formula & symmetry & case & method & remark & result \\
\hline
SrZrO3 & Pnma & Ca substituting for Sr, 1 in 8 & ωB97X & - & computed largest spacing between adjacent energy levels near the Fermi level 10.54 eV; computed energy gap between occupied and unoccupied states 10.54 eV \\
monoclinic Y$_{11}$Pr$_{4}$S$_{22}$ & C2/m, #12 & - & r2SCAN & - & partial DOS of Pr 5d states at E$_{F}$ per eV and Pr atom 0.27; partial DOS of Y 4d states at E$_{F}$ per eV and Y atom 0.093; partial DOS of S 3p states at E$_{F}$ per eV and S atom 0.013 \\
ThCr2Si2-type Co$_{2}$SrP$_{2}$ & - & - & r2SCAN & - & L* 70; CIELAB a* -2; b* 7; metric chroma C*$_{ab}$ 7 \\
hexagonal AgLa$_{3}$SiS$_{7}$ & P6$_{3}$, #173 & Mg replacing La, Δμ at the growth limit of lowest defect ΔH$_{f}$ & r2SCAN with HSE06 band edges & further charges may be stable & formation energy (E$_{F}$ = E$_{g}$/2) 1.16 eV \\
Cs2RbAcBr6 & P21/c & - & r2SCAN+rVV10 & - & average QTAIM charge of Cs 0.86 e; average QTAIM charge of Rb 0.84 e; average QTAIM charge of Ac 2.16 e; average QTAIM charge of Br -0.79 e \\
triclinic V$_{5}$WP$_{6}$O$_{24}$ & P1, #1 & - & r2SCAN+U & - & magnetic polarization J 0.026 T \\
SrAgW2O8 & P-1 & - & r2SCAN & - & C$_{45}$ -7.1 GPa; C$_{46}$ -10.8 GPa; C$_{56}$ -12.3 GPa \\
rhombohedral Mo$_{2}$Ta$_{2}$O$_{11}$ & R-3m, #166 & - & r2SCAN+rVV10 & - & m$_{h}$* (ab plane) 2.4 m₀; c-axis hole mass m$_{h}$,c 17 m₀ \\
monoclinic HfSi$_{2}$N$_{4}$ & Cc, #9 & - & r2SCAN & - & cell volume per atom 12.2 Å³/atom \\
monoclinic Al$_{2}$Ga$_{2}$Mn$_{3}$ & C2/m, #12 & - & r2SCAN & - & modulus of rigidity 71 GPa; elastic modulus (E) 172 GPa \\
tetragonal Pt$_{4}$Pd$_{4}$Mo & I4/mmm, #139 & - & r2SCAN & - & L* 88; CIELAB a* 0.00; b* 0.00; metric chroma C*$_{ab}$ 0.00 \\
Hf4SnS8 & R-3m & - & HSE06 & - & computed band gap in the presence of spin-orbit coupling 0.00 eV \\